| Formula | Space group | Case | Theory | Result |
|---|---|---|---|---|
| CrRh2 | Pnma | - | r2SCAN meta-GGA | Debye temperature from elastic wave velocities 501.5 K |
| Na5Y4Si4O16F | I-4 | electron carriers | r2SCAN with spin–orbit coupling | (S²σ/τ)_max at T = 300 K 3.0 ×10¹⁰ W/(m K² s); (S²σ/τ)_max at T = 600 K 8.1 ×10¹⁰ W/(m K² s); (S²σ/τ)_max at T = 900 K 14 ×10¹⁰ W/(m K² s) |
| Sr2Ga3 | Fdd2 | - | r2SCAN meta-GGA | strontium electric field gradient (Vzz) 2.63 ×10²¹ V/m²; asymmetry parameter η of the Sr EFG tensor 0.53; abs(CQ) for Sr 19.4 MHz; highest Sr NQR frequency 3.15 MHz |
| LaMg2Rh2 | P4/mbm | - | r2SCAN meta-GGA | optical reflectivity R at 450 nm 56 %; optical reflectivity R at 550 nm 53 %; optical reflectivity R at 633 nm 50 %; optical reflectivity R at 650 nm 49 % |
| AgSbOSe | P4/nmm | - | r2SCAN meta-GGA | average Bader volume per Ag atom 17.7 Å^3; average Bader volume per Sb atom 17.8 Å^3; average Bader volume per O atom 12.1 Å^3; average Bader volume per Se atom 24.9 Å^3 |
| La2Mn3RhP4 | P-4m2 | - | r2SCAN meta-GGA | shear modulus 33.2 GPa; tensile modulus 87.4 GPa; Poisson ratio (ν) 0.31; crystal density 6.08 g cm⁻³; bulk modulus under hydrostatic loading 72.7 GPa; universal elastic anisotropy index 1.4 |
| Ti2NiAg | P4/mmm | - | GGA-PBEsol | lowest optical-branch frequency at the BZ center (negative for an imaginary mode) 99.61 cm-1; phonon contribution to the basal-plane electrical resistivity at 300 K 22.56 uOhm cm; phonon-limited resistivity along the c axis at 300 K 31.93 uOhm cm; electron-phonon coupling constant λ 0.599; electron mean free path (EMFP) at 300 K 3.018 nm |
| PdZrF6 | R-3 | at a pressure of 6 GPa | GGA-PBEsol | volume 12.7 A^3/atom |